Compound  Space group  System  Theory  Remark  Result
orthorhombic Li1 Mo1 O4 Si1  Cmcm  -  r2SCAN+U  -  unsigned quadrupole coupling constant (QCC) of Mo 4.74 MHz; highest pure quadrupole resonance frequency of molybdenum 1.40 MHz; Vzz(Si) 2.14 ×10²¹ V/m²; asymmetry parameter of the electric field gradient at Si 0.93
monoclinic Ir1 Ni1 Se4  P2/m  -  r2SCAN+rVV10  -  density of states at the Fermi level with spin-orbit coupling 0.33 per eV per atom
Mg2HgTe3  Cc  interstitial Te, in the growth that favours it most  r2SCAN+rVV10 with HSE06 band edges  further charges may be stable  ΔHf (EF = E_VBM + Eg/2) 1.61 eV
(111) antifluorite lithium selenide surface  -  Li termination above Se, from the bulk band edges  HSE06  -  surface electron affinity 1.2 eV
Li2OsO5  Cc  -  r2SCAN  -  volume per atom 12 Å3/atom
MgIn3  P4/mmm  -  r2SCAN  -  rigidity modulus 7.5 GPa; tensile modulus 21.3 GPa; ν 0.42; ρ 6.24 g/cm^3; bulk modulus of elasticity 43.1 GPa; universal elastic anisotropy index 0.65
orthorhombic iodine pentafluoride (IF5)  Cmc21  -  HSE06+D3  -  longest I–neighbour distance in the first coordination sphere 1.912 Å
orthorhombic Mn1 Rb1 Te3 Y1  Cmcm  -  r2SCAN+rVV10  -  electron effective mass 2.00 m0
AlCrS3  Cmc21  -  r2SCAN+rVV10  -  Curie–Weiss θ 120 K
SrIn5Al  P4/mmm  -  r2SCAN  -  unsigned quadrupole coupling constant (QCC) of Al 0.495 MHz; highest pure quadrupole resonance frequency of aluminum 0.148 MHz
Ca4Sb2O(001) covered by YF3(010)  -  -  r2SCAN+rVV10  -  ideal work of separation 0.48 J m-2; d_min (film–substrate) 2.27 Å; interface dipole -0.07 eV
rhombohedral Cd1 Mg1 O2  R3m  nitrogen replacing oxygen, 3a (0, 0, 0.89)  HSE06  -  transition level ε(+/0) measured from the VBM 0.75 eV; transition level ε(+/0) measured down from the CBM 1.42 eV; transition level ε(0/-) measured from the VBM 1.95 eV; transition level ε(0/-) measured down from the CBM 0.22 eV
monoclinic Hf3 Pt4 Zr3  Pm  -  r2SCAN  -  average QTAIM charge of Hf 1.35 e; average QTAIM charge of Zr 1.55 e; average QTAIM charge of Pt -2.17 e
AgV2S4  P3m1  -  r2SCAN+rVV10  -  maximum sphere-projected spin moment 0.76 μ_B
AgTl4AlSe8  P-42m  -  optB88-vdW  -  volume per atom 30 Å3/atom
orthorhombic Nb6 Pt5 Rh1  Immm  -  r2SCAN  -  volume-normalized absorption cross section of a small nanosphere in water (400–700 nm) 12 μm²/μm³; volume-normalized absorption cross section of a small nanosphere in water (700–1350 nm) 4.2 μm²/μm³
antiperovskite Ce3InC  -  -  r2SCAN  -  ε1 at 633 nm 0.52; imaginary relative permittivity (2nk) at 633 nm 18
orthorhombic Mn8 Si1  Fmm2  -  r2SCAN  metallic, and in good metals electrons carry most of the heat  Pugh ratio (K/G) 1.45; vl 5.02 km s⁻¹; vt 3.01 km s⁻¹; mean sound velocity vm 3.33 km s⁻¹; Debye temperature θD 416 K; minimum phonon thermal conductivity 1.1 W/(m K)
orthorhombic C5H9LuN2O8  C2221  -  r2SCAN  -  index of refraction for a-polarized light 1.588; n (E ∥ b) 1.625; index of refraction for c-polarized light 1.554
rhombohedral Ca1 Cl6 Na2 V1  R3  -  HSE06  -  maximum absolute local magnetic moment on V (atomic-sphere integration) 2.54 μ_B
rhombohedral Al2 As2 Sr1  R-3m  for T = 600 K  r2SCAN+rVV10  -  lattice contribution to the thermal conductivity parallel to a 6.1 W/(m K); lattice thermal conductivity along [010] 6.1 W/(m K); lattice thermal conductivity along the c axis 4.9 W/(m K)
tetragonal La2 Pt2 Sb1  P4/mbm  -  r2SCAN  -  mean La Bader volume 21.0 Å³; mean Pt Bader volume 25.8 Å³; mean Sb Bader volume 30.4 Å³
BaK2SnS2Se2  C2  -  HSE06  -  theoretical band-gap energy 3.0 eV
orthorhombic Ge1 Ho1 Ru1  Pnma  -  r2SCAN  -  volume-normalized absorption cross section of a small nanosphere in water (400–700 nm) 14 μm²/μm³; volume-normalized absorption cross section of a small nanosphere in water (700–1350 nm) 5.4 μm²/μm³